Task: estimate the r2SCAN+U shifted to the HSE06 gap result for AgNiAlF6 (silver nickel aluminum fluoride) (space group P-31c, no. 163).
Answer: n∞ 1.47, high-frequency dielectric constant ε∞ 2.17, RI at 589 nm 1.48, birefringence in the long-wavelength limit 0.013, birefringence at a wavelength of 589 nm 0.014 and Abbe no. 76

Task: estimate the r2SCAN meta-GGA result for AgIO4 (space group I41/a, no. 88) (remark: without LO-TO splitting).
Answer: highest phonon wavenumber at q = 0 (without LO–TO splitting) 796 cm⁻¹

Q: What does HSE06 hybrid DFT give for a (10-12) slab of SrCd2As2 (strontium cadmium arsenide) (space group P-3m1, no. 164) (terminated by a half layer of Sr, with Cd beneath, from the bulk band edges)?
A: The conduction band minimum below the vacuum level is 2.62 eV.

Task: estimate the r2SCAN+rVV10 result for the 4H SiC(11-20)/hexagonal GaN(11-20) interface, lattice match 2.
Answer: W_sep 4.34 J m-2, minimum distance across the interface d_min 1.79 Å and interfacial dipole shift 0.897 eV

Task: estimate the r2SCAN meta-GGA result for Rb3AgBe2F8 (rubidium silver beryllium fluoride) (space group P-3m1, no. 164).
Answer: hole eff. mass (ab plane) 41 m_e

Task: estimate the PBEsol+D3(BJ) result for Cd3Zn2Al intermetallic (space group Cmmm, no. 65).
Answer: mean density of states in a window of roughly ±0.2 eV centred on EF 0.297 states/eV per atom

Task: estimate the r2SCAN meta-GGA result for Tl2Mn2CrS6 (thallium manganese chromium sulfide) (space group C2/m, no. 12).
Answer: number of 6s electrons per thallium atom in filled states 1.8, band center ε_6s − EF of occupied Tl states -5.31 eV, number of 6p electrons per thallium atom in filled states 1.0, number of 3d electrons per manganese atom in filled states 5.2, band center ε_3d − EF of occupied Mn states -3.86 eV and number of 3d electrons per chromium atom in filled states 4.7

Task: estimate the HSE06 hybrid DFT result for gallium substituting for scandium (Ga_Sc) in ScO glass (atomic ratio Sc:O = 40:60) (mean of the individual site values) (remark: this method missed its lab check; a learned potential made the glass).
Answer: vertical CTL (+1 → 0) vs. VBM 2.24 eV, EC − Et, vertical transition +1 → 0 3.24 eV, vertical CTL (-1 → 0) vs. VBM 3.22 eV, EC − Et, vertical transition -1 → 0 2.30 eV, vertical CTL (-2 → -1) vs. VBM 2.37 eV and EC − Et, vertical transition -2 → -1 3.12 eV

Task: estimate the DFT (PBEsol) result for Cr4SnS8 (chromium tin sulfide) (space group F-43m, no. 216).
Answer: mean density of states in a window of roughly ±0.4 eV centred on EF 0.318 states/eV per atom, degree of spin polarisation around EF 66.41 % and largest single-site spin moment (m_max) 2.657 μB

Task: estimate the B3PW91 result for AgCoSeS (space group Cm, no. 8) (remark: doubtful: it includes the strain energy of another functional's geometry).
Answer: energy relative to the composition-weighted average of AgCoS2 and AgCoSe2 in their R-3m forms 5.067 meV per atom

Q: What does r2SCAN meta-GGA give for Sc6PS4 (space group Cmcm, no. 63)?
A: The optical reflectivity R at 450 nm is 32 %, the optical reflectivity R at 550 nm is 48 %, the optical reflectivity R at 633 nm is 55 % and the optical reflectivity R at 650 nm is 55 %.

Task: estimate the r2SCAN with HSE06 band edges result for nitrogen substituting for oxygen (N_O) in ZnSc2O4 spinel (under the most favorable growth conditions for the defect).
Answer: ΔHf (EF = E_VBM + Eg/2) 2.77 eV

Q: What does HSE06 hybrid DFT give for a (101) slab of Ti3Ni4Sb4 (titanium nickel antimonide) (space group I-42m, no. 121) (terminated by a half layer of Sb, with Ni beneath, from the bulk band edges)?
A: The conduction band minimum below the vacuum level is 3.94 eV.

Task: estimate the HSE06 hybrid DFT result for a CaMg3SiN4(101) slab (space group I41/a, no. 88) (Mg-terminated, with Mg (out of MgN), MgN, N (out of MgN) and CaMg beneath, from the bulk band edges).
Answer: surface ionization energy 3.75 eV

Q: What does WC give for SrPdSi3 (strontium palladium silicide) (space group I4mm, no. 107)?
A: The mean density of states in a window of roughly ±0.2 eV centred on EF is 0.333 states/eV per atom.

Task: estimate the r2SCAN meta-GGA result for Nd2(CN2)S2 (space group C2/m, no. 12) (remark: 4f levels left out).
Answer: hull distance 0.0 meV per atom and crystallographic density Dx 4.85 g/cc